the calcium lanthanum zirconium oxide CaLa2ZrO6 (space group R3) (at 600 K) was studied in r2SCAN meta-GGA, where its median mean free path of heat-carrying phonons equals 40 nm, its median vg of heat-carrying phonons equals 3.0 km s⁻¹ and its median heat-carrier lifetime equals 11 ps.
An Ag interstitial defect in 4H-SiC was studied in HSE06 hybrid DFT, where its (+1/0) CTL below the CBM equals 0.05 eV.
intermetallic SrGa4 (space group I4/mmm) was studied in r2SCAN meta-GGA, where its optical absorption per unit volume of a small spherical particle in water between 400 and 700 nm equals 10 μm²/μm³ and its optical absorption per unit volume of a small spherical particle in water between 700 and 1350 nm equals 4.6 μm²/μm³.
Within r2SCAN meta-GGA, Ti3SiC (space group Cmcm) is found to have a formation enthalpy of -0.87 eV atom⁻¹.
Within r2SCAN meta-GGA, NaV2O6H (space group C2/c) is found to have a m*_DOS (electrons) of 5.6 m_0, a Nc at 300 K of 3.4e+20 cm⁻³, an energy distance from the lowest conduction band to the next of 0.00 eV, an effective mass of a hole (m*h) of 14 m_0, a valence-band density-of-states effective mass of 15 m_0 and a 300 K effective density of valence-band states NV of 1.5e+21 cm⁻³.
Within HSE06+D3, chalcopyrite AgAlTe2 is found to have a formation enthalpy of -0.39 eV atom⁻¹.
the calcium copper fluoride CaCuF6 (space group R-3) (-0.8% biaxial strain in the (0001) plane) was studied in GGA-PBEsol, where its calculated energy gap equals 0.00 eV.
Within r2SCAN meta-GGA, CrB-type NbB is found to have a D(E) averaged from about 0.2 eV below to about 0.2 eV above EF of 0.237 states/eV per atom and an average electron speed at the Fermi level of 5.818 10⁵ m/s.